{"compound": "orthorhombic Cu6 Ni5 Zn1", "space_group": "Cmmm", "method": "r2SCAN meta-GGA", "mean atoms-in-molecules (AIM) basin volume for Ni [Å³]": 11.2, "mean atoms-in-molecules (AIM) basin volume for Cu [Å³]": 11.0, "mean atoms-in-molecules (AIM) basin volume for Zn [Å³]": 10.9}
{"compound": "orthorhombic Cd2(C4O4)(OH)2", "space_group": "Pbca", "method": "r2SCAN+rVV10", "mean atoms-in-molecules (AIM) basin volume for Cd [Å³]": 14.7, "mean atoms-in-molecules (AIM) basin volume for H [Å³]": 2.1, "mean atoms-in-molecules (AIM) basin volume for C [Å³]": 7.7, "mean atoms-in-molecules (AIM) basin volume for O [Å³]": 15.4}
{"compound": "monoclinic As4 Hf1 Ni3 Pd1 Zr2", "space_group": "Pm", "method": "r2SCAN meta-GGA", "mean atoms-in-molecules (AIM) basin volume for Hf [Å³]": 13.6, "mean atoms-in-molecules (AIM) basin volume for Zr [Å³]": 13.8, "mean atoms-in-molecules (AIM) basin volume for Ni [Å³]": 13.1, "mean atoms-in-molecules (AIM) basin volume for Pd [Å³]": 19.0, "mean atoms-in-molecules (AIM) basin volume for As [Å³]": 20.9}
{"compound": "monoclinic Li4 Ni1 O6 W1", "space_group": "C2", "method": "r2SCAN+U", "mean atoms-in-molecules (AIM) basin volume for Li [Å³]": 2.9, "mean atoms-in-molecules (AIM) basin volume for Ni [Å³]": 8.5, "mean atoms-in-molecules (AIM) basin volume for W [Å³]": 8.3, "mean atoms-in-molecules (AIM) basin volume for O [Å³]": 13.1}
{"compound": "triclinic C12H14CoN4O4S2", "space_group": "P-1", "method": "r2SCAN+rVV10", "mean atoms-in-molecules (AIM) basin volume for Co [Å³]": 9.1, "mean atoms-in-molecules (AIM) basin volume for C [Å³]": 11.0, "mean atoms-in-molecules (AIM) basin volume for O [Å³]": 15.3, "mean atoms-in-molecules (AIM) basin volume for N [Å³]": 13.3, "mean atoms-in-molecules (AIM) basin volume for H [Å³]": 4.7, "mean atoms-in-molecules (AIM) basin volume for S [Å³]": 33.3}
{"compound": "monoclinic Fe2Mo2O7(SeO3)2·H2O", "space_group": "C2/c", "method": "r2SCAN+U", "mean atoms-in-molecules (AIM) basin volume for Fe [Å³]": 7.7, "mean atoms-in-molecules (AIM) basin volume for Mo [Å³]": 9.4, "mean atoms-in-molecules (AIM) basin volume for H [Å³]": 1.9, "mean atoms-in-molecules (AIM) basin volume for Se [Å³]": 16.5, "mean atoms-in-molecules (AIM) basin volume for O [Å³]": 14.4}
{"compound": "triclinic Ag2 Cu3 F8", "space_group": "P-1", "method": "r2SCAN+U", "mean atoms-in-molecules (AIM) basin volume for Ag [Å³]": 20.8, "mean atoms-in-molecules (AIM) basin volume for Cu [Å³]": 9.1, "mean atoms-in-molecules (AIM) basin volume for F [Å³]": 13.5}
{"compound": "monoclinic germania", "space_group": "C2/c", "method": "r2SCAN meta-GGA", "mean atoms-in-molecules (AIM) basin volume for Ge [Å³]": 7.7, "mean atoms-in-molecules (AIM) basin volume for O [Å³]": 18.2}
{"compound": "monoclinic Br8 Mn1 Na2 Sr1", "space_group": "P2/m", "method": "r2SCAN+U+rVV10", "mean atoms-in-molecules (AIM) basin volume for Na [Å³]": 9.4, "mean atoms-in-molecules (AIM) basin volume for Sr [Å³]": 20.0, "mean atoms-in-molecules (AIM) basin volume for Mn [Å³]": 10.0, "mean atoms-in-molecules (AIM) basin volume for Br [Å³]": 38.0}
{"compound": "orthorhombic Nb1 Ni1 Pt2", "space_group": "Pmmn", "method": "r2SCAN meta-GGA", "mean atoms-in-molecules (AIM) basin volume for Nb [Å³]": 11.7, "mean atoms-in-molecules (AIM) basin volume for Ni [Å³]": 11.1, "mean atoms-in-molecules (AIM) basin volume for Pt [Å³]": 17.6}
{"compound": "monoclinic La1 O11 Ta3 Zr1", "space_group": "C2", "method": "r2SCAN meta-GGA", "mean atoms-in-molecules (AIM) basin volume for La [Å³]": 19.0, "mean atoms-in-molecules (AIM) basin volume for Zr [Å³]": 9.8, "mean atoms-in-molecules (AIM) basin volume for Ta [Å³]": 9.0, "mean atoms-in-molecules (AIM) basin volume for O [Å³]": 13.8}
{"compound": "monoclinic B1 Ba1 Na1 Se3", "space_group": "C2/m", "method": "r2SCAN+rVV10", "mean atoms-in-molecules (AIM) basin volume for Na [Å³]": 9.1, "mean atoms-in-molecules (AIM) basin volume for Ba [Å³]": 28.6, "mean atoms-in-molecules (AIM) basin volume for B [Å³]": 8.0, "mean atoms-in-molecules (AIM) basin volume for Se [Å³]": 36.5}
{"compound": "MgHfPd2Sb2", "space_group": "I-42d", "method": "r2SCAN meta-GGA", "mean atoms-in-molecules (AIM) basin volume for Mg [Å³]": 6.4, "mean atoms-in-molecules (AIM) basin volume for Hf [Å³]": 15.1, "mean atoms-in-molecules (AIM) basin volume for Pd [Å³]": 23.4, "mean atoms-in-molecules (AIM) basin volume for Sb [Å³]": 29.0}
{"compound": "tetragonal hafnium diantimonide", "space_group": "P4/nmm", "method": "r2SCAN meta-GGA", "mean atoms-in-molecules (AIM) basin volume for Hf [Å³]": 15.9, "mean atoms-in-molecules (AIM) basin volume for Sb [Å³]": 28.3}
{"compound": "rhombohedral Cd2 Lu1 O6 Sb1", "space_group": "R3", "method": "r2SCAN meta-GGA", "mean atoms-in-molecules (AIM) basin volume for Lu [Å³]": 11.6, "mean atoms-in-molecules (AIM) basin volume for Cd [Å³]": 14.9, "mean atoms-in-molecules (AIM) basin volume for Sb [Å³]": 8.9, "mean atoms-in-molecules (AIM) basin volume for O [Å³]": 13.1}
{"compound": "monoclinic Ag1 C2 O6 Rb2", "space_group": "C2/m", "method": "r2SCAN meta-GGA", "mean atoms-in-molecules (AIM) basin volume for Rb [Å³]": 25.8, "mean atoms-in-molecules (AIM) basin volume for Ag [Å³]": 19.5, "mean atoms-in-molecules (AIM) basin volume for C [Å³]": 3.2, "mean atoms-in-molecules (AIM) basin volume for O [Å³]": 16.0}
{"compound": "orthorhombic Ir4 Mo1 Rh1", "space_group": "Cmmm", "method": "r2SCAN meta-GGA", "mean atoms-in-molecules (AIM) basin volume for Mo [Å³]": 11.6, "mean atoms-in-molecules (AIM) basin volume for Rh [Å³]": 13.4, "mean atoms-in-molecules (AIM) basin volume for Ir [Å³]": 15.2}
{"compound": "monoclinic Al1 Ca2 Ga2", "space_group": "C2/m", "method": "r2SCAN meta-GGA", "mean atoms-in-molecules (AIM) basin volume for Ca [Å³]": 15.4, "mean atoms-in-molecules (AIM) basin volume for Ga [Å³]": 33.7, "mean atoms-in-molecules (AIM) basin volume for Al [Å³]": 18.6}
{"compound": "Cs3NaZn2H8", "space_group": "P-3m1", "method": "r2SCAN meta-GGA", "mean atoms-in-molecules (AIM) basin volume for Cs [Å³]": 38.2, "mean atoms-in-molecules (AIM) basin volume for Na [Å³]": 10.6, "mean atoms-in-molecules (AIM) basin volume for Zn [Å³]": 16.6, "mean atoms-in-molecules (AIM) basin volume for H [Å³]": 13.7}
{"compound": "orthorhombic Mn1 P2 V1", "space_group": "Pmc2_1", "method": "r2SCAN meta-GGA", "mean atoms-in-molecules (AIM) basin volume for V [Å³]": 9.5, "mean atoms-in-molecules (AIM) basin volume for Mn [Å³]": 9.9, "mean atoms-in-molecules (AIM) basin volume for P [Å³]": 18.0}
{"compound": "tetragonal lanthanum diselenide", "space_group": "P4bm", "method": "r2SCAN+rVV10", "mean atoms-in-molecules (AIM) basin volume for La [Å³]": 20.9, "mean atoms-in-molecules (AIM) basin volume for Se [Å³]": 28.4}
{"compound": "ScRh2Ga", "space_group": "P4/mmm", "method": "r2SCAN meta-GGA", "mean atoms-in-molecules (AIM) basin volume for Sc [Å³]": 9.3, "mean atoms-in-molecules (AIM) basin volume for Rh [Å³]": 18.4, "mean atoms-in-molecules (AIM) basin volume for Ga [Å³]": 13.0}
{"compound": "monoclinic Ag2 Cs1 K3 Sb2", "space_group": "Pm", "method": "r2SCAN+rVV10", "mean atoms-in-molecules (AIM) basin volume for Cs [Å³]": 39.4, "mean atoms-in-molecules (AIM) basin volume for K [Å³]": 24.6, "mean atoms-in-molecules (AIM) basin volume for Ag [Å³]": 33.0, "mean atoms-in-molecules (AIM) basin volume for Sb [Å³]": 51.9}
{"compound": "orthorhombic Ir3 Mg2 Ta1", "space_group": "Cmmm", "method": "r2SCAN meta-GGA", "mean atoms-in-molecules (AIM) basin volume for Mg [Å³]": 4.8, "mean atoms-in-molecules (AIM) basin volume for Ta [Å³]": 11.8, "mean atoms-in-molecules (AIM) basin volume for Ir [Å³]": 23.3}